Computed values

Task: estimate the r2SCAN+rVV10 result for SnCd$_{2}$Cs$_{2}$Te$_{4}$ [C2/m].
Answer: EFG tensor eigenvalue V$_{zz}$ for Cs -2.80 ×10²¹ V/m², (V$_{xx}$ − V$_{yy}$)/V$_{zz}$ at the Cs site 0.06, abs(C$_{Q}$) for Cs 0.232 MHz, frequency of the uppermost Cs NQR line 0.050 MHz, EFG tensor eigenvalue V$_{zz}$ for Cd -5.71 ×10²¹ V/m² and (V$_{xx}$ − V$_{yy}$)/V$_{zz}$ at the Cd site 0.52

Q: What does r2SCAN+U give for W$_{2}$NiLa$_{2}$Ba$_{2}$O$_{12}$ [R-3m]?
A: The EFG tensor eigenvalue V$_{zz}$ for W is 13.8 ×10²¹ V/m² and the (V$_{xx}$ − V$_{yy}$)/V$_{zz}$ at the W site is 0.00.

Q: What does DFT-r2SCAN give for Pd$_{2}$HgKF$_{8}$ [P-1]?
A: The EFG tensor eigenvalue V$_{zz}$ for K is -0.74 ×10²¹ V/m², the (V$_{xx}$ − V$_{yy}$)/V$_{zz}$ at the K site is 0.94, the abs(C$_{Q}$) for K is 1.08 MHz and the frequency of the uppermost K NQR line is 0.612 MHz.

Q: What does r2SCAN+rVV10 give for ReHCl$_{6}$ [P-1]?
A: The EFG tensor eigenvalue V$_{zz}$ for Re is 1.77 ×10²¹ V/m², the (V$_{xx}$ − V$_{yy}$)/V$_{zz}$ at the Re site is 0.63, the abs(C$_{Q}$) for Re is 82.9 MHz, the frequency of the uppermost Re NQR line is 23.3 MHz, the EFG tensor eigenvalue V$_{zz}$ for H is 0.52 ×10²¹ V/m² and the (V$_{xx}$ − V$_{yy}$)/V$_{zz}$ at the H site is 0.38.

Task: estimate the DFT-r2SCAN result for ZnRaO$_{2}$ [P3$_{1}$21].
Answer: EFG tensor eigenvalue V$_{zz}$ for Ra 13.7 ×10²¹ V/m², (V$_{xx}$ − V$_{yy}$)/V$_{zz}$ at the Ra site 0.71, EFG tensor eigenvalue V$_{zz}$ for Zn -6.74 ×10²¹ V/m², (V$_{xx}$ − V$_{yy}$)/V$_{zz}$ at the Zn site 0.24, abs(C$_{Q}$) for Zn 19.9 MHz and frequency of the uppermost Zn NQR line 5.90 MHz

Q: What does DFT-r2SCAN give for Be2(BO3)I [R-3c]?
A: The EFG tensor eigenvalue V$_{zz}$ for Be is 0.51 ×10²¹ V/m², the (V$_{xx}$ − V$_{yy}$)/V$_{zz}$ at the Be site is 0.00, the abs(C$_{Q}$) for Be is 0.649 MHz, the frequency of the uppermost Be NQR line is 0.324 MHz, the EFG tensor eigenvalue V$_{zz}$ for B is 2.58 ×10²¹ V/m² and the (V$_{xx}$ − V$_{yy}$)/V$_{zz}$ at the B site is 0.00.

Q: What does DFT-r2SCAN give for PtNa$_{2}$F$_{6}$ [P4$_{2}$/mnm]?
A: The EFG tensor eigenvalue V$_{zz}$ for Na is 0.40 ×10²¹ V/m², the (V$_{xx}$ − V$_{yy}$)/V$_{zz}$ at the Na site is 0.53, the abs(C$_{Q}$) for Na is 1.01 MHz and the frequency of the uppermost Na NQR line is 0.529 MHz.

Task: estimate the DFT-r2SCAN result for Cr2CoIr8 [C2/m].
Answer: EFG tensor eigenvalue V$_{zz}$ for Cr -0.86 ×10²¹ V/m², (V$_{xx}$ − V$_{yy}$)/V$_{zz}$ at the Cr site 0.49, abs(C$_{Q}$) for Cr 3.12 MHz, frequency of the uppermost Cr NQR line 1.62 MHz and EFG tensor eigenvalue V$_{zz}$ for Co 4.15 ×10²¹ V/m²

Q: What does DFT-r2SCAN give for ScPtF$_{6}$ [P-1]?
A: The EFG tensor eigenvalue V$_{zz}$ for Sc is -5.18 ×10²¹ V/m², the (V$_{xx}$ − V$_{yy}$)/V$_{zz}$ at the Sc site is 0.10, the abs(C$_{Q}$) for Sc is 27.5 MHz and the frequency of the uppermost Sc NQR line is 5.90 MHz.

Q: What does DFT-r2SCAN give for Zr3PN6 [Cmc21]?
A: The EFG tensor eigenvalue V$_{zz}$ for P is -0.97 ×10²¹ V/m² and the (V$_{xx}$ − V$_{yy}$)/V$_{zz}$ at the P site is 0.30.

Q: What does DFT-r2SCAN give for Pt$_{2}$Ni$_{6}$W [P-1]?
A: The EFG tensor eigenvalue V$_{zz}$ for W is -7.01 ×10²¹ V/m² and the (V$_{xx}$ − V$_{yy}$)/V$_{zz}$ at the W site is 0.62.

Task: estimate the DFT-r2SCAN result for PtNb$_{2}$Ti [Ama2].
Answer: EFG tensor eigenvalue V$_{zz}$ for Ti 1.14 ×10²¹ V/m², (V$_{xx}$ − V$_{yy}$)/V$_{zz}$ at the Ti site 0.14, abs(C$_{Q}$) for Ti 6.79 MHz and frequency of the uppermost Ti NQR line 1.45 MHz

Task: estimate the DFT-r2SCAN result for Cu$_{4}$TiHf [Cmmm].
Answer: EFG tensor eigenvalue V$_{zz}$ for Hf 6.98 ×10²¹ V/m², (V$_{xx}$ − V$_{yy}$)/V$_{zz}$ at the Hf site 0.19, abs(C$_{Q}$) for Hf 568 MHz, frequency of the uppermost Hf NQR line 121 MHz, EFG tensor eigenvalue V$_{zz}$ for Ti 3.47 ×10²¹ V/m² and (V$_{xx}$ − V$_{yy}$)/V$_{zz}$ at the Ti site 0.19

Task: estimate the r2SCAN+rVV10 result for NiCsPS$_{4}$ [I4/mcm].
Answer: EFG tensor eigenvalue V$_{zz}$ for Cs 6.85 ×10²¹ V/m², (V$_{xx}$ − V$_{yy}$)/V$_{zz}$ at the Cs site 0.00, abs(C$_{Q}$) for Cs 0.568 MHz, frequency of the uppermost Cs NQR line 0.122 MHz, EFG tensor eigenvalue V$_{zz}$ for Ni -19.4 ×10²¹ V/m² and (V$_{xx}$ − V$_{yy}$)/V$_{zz}$ at the Ni site 0.04

Task: estimate the DFT-r2SCAN result for ZnAuAc [P6$_{3}$/mmc].
Answer: EFG tensor eigenvalue V$_{zz}$ for Ac -2.12 ×10²¹ V/m², (V$_{xx}$ − V$_{yy}$)/V$_{zz}$ at the Ac site 0.00, EFG tensor eigenvalue V$_{zz}$ for Zn 9.91 ×10²¹ V/m², (V$_{xx}$ − V$_{yy}$)/V$_{zz}$ at the Zn site 0.00, abs(C$_{Q}$) for Zn 29.2 MHz and frequency of the uppermost Zn NQR line 8.77 MHz

Q: What does DFT-r2SCAN give for Rh$_{3}$La$_{2}$Sb$_{2}$ [I2$_{1}$3]?
A: The EFG tensor eigenvalue V$_{zz}$ for Sb is -20.2 ×10²¹ V/m², the (V$_{xx}$ − V$_{yy}$)/V$_{zz}$ at the Sb site is 0.00, the abs(C$_{Q}$) for Sb is 265 MHz and the frequency of the uppermost Sb NQR line is 79.6 MHz.

Q: What does DFT-r2SCAN give for Ag$_{16}$Ba$_{6}$N [Im-3m]?
A: The EFG tensor eigenvalue V$_{zz}$ for Ba is -7.49 ×10²¹ V/m², the (V$_{xx}$ − V$_{yy}$)/V$_{zz}$ at the Ba site is 0.00, the abs(C$_{Q}$) for Ba is 42.8 MHz, the frequency of the uppermost Ba NQR line is 21.4 MHz and the EFG tensor eigenvalue V$_{zz}$ for N is 0.00 ×10²¹ V/m².

Q: What does r2SCAN+rVV10 give for Fr2NaAmBr6 [Fm-3m]?
A: The EFG tensor eigenvalue V$_{zz}$ for Br is 7.54 ×10²¹ V/m², the (V$_{xx}$ − V$_{yy}$)/V$_{zz}$ at the Br site is 0.18, the abs(C$_{Q}$) for Br is 56.3 MHz and the frequency of the uppermost Br NQR line is 28.3 MHz.

Task: estimate the DFT-r2SCAN result for Ir$_{2}$MnHf$_{3}$ [P4/mmm].
Answer: EFG tensor eigenvalue V$_{zz}$ for Mn 2.00 ×10²¹ V/m², (V$_{xx}$ − V$_{yy}$)/V$_{zz}$ at the Mn site 0.00, abs(C$_{Q}$) for Mn 16.0 MHz and frequency of the uppermost Mn NQR line 4.79 MHz

Q: What does DFT-r2SCAN give for EuAsO$_{2}$Cl [P2$_{1}$/m]?
A: The EFG tensor eigenvalue V$_{zz}$ for Eu is 9.25 ×10²¹ V/m², the (V$_{xx}$ − V$_{yy}$)/V$_{zz}$ at the Eu site is 0.66, the abs(C$_{Q}$) for Eu is 202 MHz, the frequency of the uppermost Eu NQR line is 56.5 MHz, the EFG tensor eigenvalue V$_{zz}$ for As is -29.0 ×10²¹ V/m² and the (V$_{xx}$ − V$_{yy}$)/V$_{zz}$ at the As site is 0.85.

Task: estimate the DFT-r2SCAN result for Sr4MgAu [P21/m].
Answer: EFG tensor eigenvalue V$_{zz}$ for Mg -0.75 ×10²¹ V/m², abs(C$_{Q}$) for Mg 3.62 MHz and frequency of the uppermost Mg NQR line 1.07 MHz

Q: What does DFT-r2SCAN give for Cu$_{2}$NiMn [I-4m2]?
A: The EFG tensor eigenvalue V$_{zz}$ for Mn is -0.83 ×10²¹ V/m², the (V$_{xx}$ − V$_{yy}$)/V$_{zz}$ at the Mn site is 0.00, the abs(C$_{Q}$) for Mn is 6.61 MHz, the frequency of the uppermost Mn NQR line is 1.98 MHz, the EFG tensor eigenvalue V$_{zz}$ for Ni is 0.81 ×10²¹ V/m² and the (V$_{xx}$ − V$_{yy}$)/V$_{zz}$ at the Ni site is 0.00.

Task: estimate the DFT-r2SCAN result for NiFe$_{3}$Mo$_{2}$ [P6$_{3}$/mmc].
Answer: EFG tensor eigenvalue V$_{zz}$ for Mo 0.99 ×10²¹ V/m², (V$_{xx}$ − V$_{yy}$)/V$_{zz}$ at the Mo site 0.00, abs(C$_{Q}$) for Mo 0.526 MHz, frequency of the uppermost Mo NQR line 0.158 MHz, EFG tensor eigenvalue V$_{zz}$ for Fe -3.70 ×10²¹ V/m² and (V$_{xx}$ − V$_{yy}$)/V$_{zz}$ at the Fe site 0.00

Task: estimate the r2SCAN+rVV10 result for GaRbAs [C2/m].
Answer: EFG tensor eigenvalue V$_{zz}$ for Rb 3.21 ×10²¹ V/m², (V$_{xx}$ − V$_{yy}$)/V$_{zz}$ at the Rb site 0.75, abs(C$_{Q}$) for Rb 10.4 MHz, frequency of the uppermost Rb NQR line 5.64 MHz, EFG tensor eigenvalue V$_{zz}$ for Ga -3.67 ×10²¹ V/m² and (V$_{xx}$ − V$_{yy}$)/V$_{zz}$ at the Ga site 0.79

Task: estimate the DFT-r2SCAN result for In$_{3}$Zn$_{2}$Ti$_{7}$ [Fmmm].
Answer: EFG tensor eigenvalue V$_{zz}$ for Zn -4.70 ×10²¹ V/m², (V$_{xx}$ − V$_{yy}$)/V$_{zz}$ at the Zn site 0.80, abs(C$_{Q}$) for Zn 13.9 MHz and frequency of the uppermost Zn NQR line 3.79 MHz

Q: What does r2SCAN+rVV10 give for Ra4AsI5 [Immm]?
A: The EFG tensor eigenvalue V$_{zz}$ for As is 4.94 ×10²¹ V/m², the (V$_{xx}$ − V$_{yy}$)/V$_{zz}$ at the As site is 0.77, the abs(C$_{Q}$) for As is 37.2 MHz and the frequency of the uppermost As NQR line is 20.3 MHz.

Q: What does r2SCAN+rVV10 give for C$_{16}$H$_{15}$N$_{3}$O$_{3}$S [P-1]?
A: The EFG tensor eigenvalue V$_{zz}$ for S is 2.39 ×10²¹ V/m², the (V$_{xx}$ − V$_{yy}$)/V$_{zz}$ at the S site is 0.27, the abs(C$_{Q}$) for S is 4.01 MHz and the frequency of the uppermost S NQR line is 2.03 MHz.

Task: estimate the DFT-r2SCAN result for Zn$_{8}$Hf [I4/mmm].
Answer: EFG tensor eigenvalue V$_{zz}$ for Hf -0.97 ×10²¹ V/m², (V$_{xx}$ − V$_{yy}$)/V$_{zz}$ at the Hf site 0.00, abs(C$_{Q}$) for Hf 79.0 MHz and frequency of the uppermost Hf NQR line 16.9 MHz

Q: What does DFT-r2SCAN give for Zn$_{2}$NbHf$_{3}$ [P4/mmm]?
A: The EFG tensor eigenvalue V$_{zz}$ for Nb is 7.58 ×10²¹ V/m², the (V$_{xx}$ − V$_{yy}$)/V$_{zz}$ at the Nb site is 0.00, the abs(C$_{Q}$) for Nb is 58.7 MHz, the frequency of the uppermost Nb NQR line is 9.78 MHz, the EFG tensor eigenvalue V$_{zz}$ for Zn is -0.83 ×10²¹ V/m² and the (V$_{xx}$ − V$_{yy}$)/V$_{zz}$ at the Zn site is 0.00.

Task: estimate the r2SCAN+rVV10 result for PtBaAs$_{2}$ [P2/m].
Answer: EFG tensor eigenvalue V$_{zz}$ for Ba -3.83 ×10²¹ V/m², (V$_{xx}$ − V$_{yy}$)/V$_{zz}$ at the Ba site 0.06, abs(C$_{Q}$) for Ba 21.8 MHz, frequency of the uppermost Ba NQR line 10.9 MHz, EFG tensor eigenvalue V$_{zz}$ for As 17.9 ×10²¹ V/m² and (V$_{xx}$ − V$_{yy}$)/V$_{zz}$ at the As site 0.20

Task: estimate the DFT-r2SCAN result for NiCu2Au4 [I4/mmm].
Answer: EFG tensor eigenvalue V$_{zz}$ for Ni 0.62 ×10²¹ V/m², (V$_{xx}$ − V$_{yy}$)/V$_{zz}$ at the Ni site 0.00, abs(C$_{Q}$) for Ni 2.41 MHz, frequency of the uppermost Ni NQR line 1.21 MHz, EFG tensor eigenvalue V$_{zz}$ for Cu 1.55 ×10²¹ V/m² and (V$_{xx}$ − V$_{yy}$)/V$_{zz}$ at the Cu site 0.22

Q: What does DFT-r2SCAN give for ZrCo6Sn6 [P6/mmm]?
A: The EFG tensor eigenvalue V$_{zz}$ for Zr is -0.28 ×10²¹ V/m², the (V$_{xx}$ − V$_{yy}$)/V$_{zz}$ at the Zr site is 0.00, the abs(C$_{Q}$) for Zr is 1.17 MHz, the frequency of the uppermost Zr NQR line is 0.352 MHz, the EFG tensor eigenvalue V$_{zz}$ for Co is 5.89 ×10²¹ V/m² and the (V$_{xx}$ − V$_{yy}$)/V$_{zz}$ at the Co site is 0.63.